Simulation summary

* Pd2ZrIn (Fm-3m): r2SCAN magnetic moment 0.00 μB per formula unit
* tetragonal TiPtH (P4/nmm): r2SCAN (remark: the magnetic order is undecided) net moment per formula unit 0.5 μB
* ScTi2Tc4 (R-3m): r2SCAN M_tot 0.00 μB per formula unit
* cubic HfFe4Zr (F-43m): r2SCAN+rVV10 magnetic moment 7.19 μB per formula unit